Simulation summary

According to r2SCAN+rVV10, CsAsSe$_2$ (P2$_1$/c, No. 14) has an E$_{hull}$ of 0.0 meV per atom, an E$_{coh}$ of 3.07 eV/atom and a theoretical density of 4.54 g/cm³.
According to r2SCAN meta-GGA, Sc3Rh3Ga8 (Immm) has an average QTAIM charge of Sc of 1.58 e, an average QTAIM charge of Rh of -0.99 e and an average QTAIM charge of Ga of -0.22 e.